Simulation summary

Nd4Cu3MoO12 [Pmn21] by r2SCAN -> volume of the conventional unit cell 569.6 Å³, number of formula units Z 2
Sr2HfTiO6 [I4/m] by LDA -> volume of the conventional unit cell 245.7 Å³, number of formula units Z 2
Ag3FeSc3RhO9 [P3m1] by r²SCAN+U -> volume of the conventional unit cell (Z = 1) 219.6 Å³
LaIrP [P63/mmc] by SevenNet-0 (machine-learned potential) -> volume of the conventional unit cell 125.2 Å³, number of atoms in the cell 6